DFT results

[r2SCAN+rVV10] Sc4Te5S in C2/m (remark: without LO-TO splitting): highest Γ-point phonon frequency = 280 cm-1
[HSE] Pb2(CO3)(S2O3) in Pnma: theoretical energy band gap = 3.8 eV
[HSE06 + SOC] InAs/InP0.5Sb0.5 on InAs(001): CBM of the second layer relative to the first layer = 0.497 eV, VBM of the first layer relative to the second layer = -0.319 eV, theoretical band gap Eg of the first layer = 0.300 eV, theoretical band gap Eg of the second layer = 0.478 eV
[r²SCAN] Pd7In in I4/mmm: zz component of the In electric-field-gradient tensor in its principal axis system = -1.17 ×10²¹ V/m², electric field gradient asymmetry η at the indium nucleus = 0.00, abs(CQ) for In = 21.8 MHz, highest NQR transition frequency for In = 3.64 MHz
[r2SCAN and PBEsol+U] Cu2MnSiS4 in I-42m: wavenumber ν̃ of the most intense IR line = 484 cm-1, intensity of the strongest infrared line = 1107 km/mol, total intensity of the IR-active modes = 2368 km/mol, highest LO frequency of the IR-active modes = 522 cm-1
[r²SCAN] Ti3PdN in Imma: C_abs/V of a small sphere in water (400–700 nm) = 14 μm²/μm³, C_abs/V of a small sphere in water (700–1350 nm) = 5.0 μm²/μm³
[GGA-PBEsol] MgZrIrCu in F-43m: elastic constant C44 = 72.85 GPa, Poisson's ratio νH in the Hill approximation = 0.357, longitudinal sound speed in the polycrystalline material = 4.683 km/s, speed of sound (shear waves, polycrystal) = 2.207 km/s, Debye temperature from elastic constants = 293.3 K
[r2SCAN+rVV10 shifted to the HSE06 gap] Sr3PbS4 in Pmmm: na(589 nm) = 2.50, refractive index n along [010] at λ = 589 nm = 2.81, index of refraction for c-polarized light (589 nm) = 2.48